Calculated properties

- BaNiCuSi [P6_3mc]: r²SCAN electrons per atom (filled shells, Si 3p) 3.7, band centre from the Fermi level (filled shells, Si 3p) -3.16 eV
- Ca2Zn3InGa4 [P-4m2]: r²SCAN resistivity times mean free path along worst axis 27.6 ×10⁻¹⁶ Ω m²
- Rb2SnIBr5 [I4mm]: r2SCAN+rVV10 mean Bader basin volume (Rb) 29.9 Å³, mean Bader basin volume (Sn) 14.8 Å³, mean Bader basin volume (I) 45.1 Å³, mean Bader basin volume (Br) 38.6 Å³
- pyrite-type CdS2, Se substituting for S, growth conditions most conducive to defect formation: r2SCAN with HSE06 band edges (remark: further charges may be stable) formation energy with Fermi level in mid gap 0.14 eV
- CrTiMoO6 [P4_2nm]: r2SCAN+U mean on site force constant (Cr) 346 N/m, mean on site force constant (Ti) 269 N/m, mean on site force constant (Mo) 451 N/m, mean on site force constant (O) 222 N/m
- Zn3Fe3(AsO4)4 [P2_1/c]: r2SCAN+U gap slope with pressure -15.9 meV/GPa, theoretical gap slope with log volume 0.96 eV, theoretical least direct gap slope with log volume 0.75 eV, log moment slope with log volume 0.05, hydrostatic bulk modulus 60.6 GPa
- Zr2FeCu [Fm-3m]: r²SCAN site moments (Zr) -0.40 μB, site moments (Fe) 1.81 μB, site moments (Cu) -0.08 μB
- cadmium tetrathiocyanatomercurate(II) [I-4]: r²SCAN energy above hull 306 meV/atom, cohesive energy 4.35 eV/atom, density 3.16 g/cm³, formation energy with spin-orbit coupling 0.151 eV/atom [experiment: density 3.254 g/cm³ (tetragonal, X-ray density)]
- Li2ZnGe [F-43m]: r²SCAN highest polar longitudinal frequency 376 cm-1
- K2MgSiTe4 [I-42m]: r2SCAN+rVV10 quadrupole coupling size (Mg) 3.46 MHz, highest NQR line (Mg) 1.04 MHz, field gradient Vzz (Si) -0.136 ×10²¹ V/m², field gradient's asymmetry (Si) 0.00, field gradient Vzz (Te) 47.7 ×10²¹ V/m², field gradient's asymmetry (Te) 0.28
- BaV3O8 [P2_1/m]: r2SCAN+U shifted to the HSE06 gap refractive index at long wavelengths 2.14, electronic permittivity 4.58, refractive index at 589 nm 2.23, birefringence at long wavelengths 0.161, birefringence at 589 nm 0.139, Abbe number 14
- KTiO3 [C2/m]: HSEsol+SOC mean electron effective mass 1.24 electron masses